First-principles data

We ran PBE force theorem on PbFeF₇ (space group No. 4) (transition: Néel) and found that its force-theorem Weiss temperature is -360 K, its magnon bandwidth from the magnetic force theorem is 27 meV and its spin-wave velocity (magnetic force theorem) is 16.0 km s⁻¹.

We ran PBE force theorem on MnCoP (space group No. 62) (transition: Curie) and found that its force-theorem Weiss temperature is 1077 K, its magnon bandwidth from the magnetic force theorem is 263 meV and its spin-wave stiffness D from the magnetic force theorem is 400 meV Å².

When MnCo4P (space group Cmcm) (transition: Curie) is calculated with PBE force theorem, the force-theorem Weiss temperature is 1053 K, the magnon bandwidth from the magnetic force theorem is 644 meV and the spin-wave stiffness D from the magnetic force theorem is 457 meV Å².

We ran PBE force theorem on LiCoFeO₃ (space group No. 12) (transition: Curie) and found that its force-theorem Weiss temperature is -437 K.

We ran PBE force theorem on MnPd3H (space group Pm-3m) (transition: Curie) and found that its force-theorem Weiss temperature is 316 K and its magnon bandwidth from the magnetic force theorem is 86 meV.

We ran PBE force theorem on MnFeO₄ (space group No. 109) (transition: Curie) and found that its force-theorem Weiss temperature is -886 K.

We ran PBE force theorem on SrCaTc₂O₆ (space group No. 26) (transition: Néel) and found that its force-theorem Weiss temperature is -679 K, its magnon bandwidth from the magnetic force theorem is 287 meV and its spin-wave velocity (magnetic force theorem) is 102.1 km s⁻¹.

When TiMnCo2H (space group Immm) (transition: Curie) is calculated with PBE force theorem, the force-theorem Weiss temperature is 756 K.